{"compound": "La2PdCu", "space_group": "No. 38", "method": "DFT-r2SCAN", "compression modulus [GPa]": 58}
{"compound": "MgCd2ZnTe4", "space_group": "No. 82", "method": "HSEsol", "calculated minimum direct energy gap [eV]": 2.07, "calculated fundamental gap including spin–orbit effects [eV]": 1.77, "crystallographic density Dx [g cm⁻³]": 5.32, "signed distance to the hull of all other phases (positive above) [meV/atom]": 7}
{"compound": "1T-hafnium(IV) telluride", "space_group": "No. 164", "method": "HSE06+SOC", "Seebeck coefficient at zero doping and T = 300 K [μV K⁻¹]": -23, "Seebeck coefficient at zero doping and T = 600 K [μV K⁻¹]": -36, "Seebeck coefficient at zero doping and T = 900 K [μV K⁻¹]": -41}
{"compound": "KRhTe2", "space_group": "No. 164", "method": "r2SCAN+D3(BJ)-ATM", "lowest q = 0 optical phonon frequency ν_opt (minus sign if imaginary) [cm^-1]": 96.99}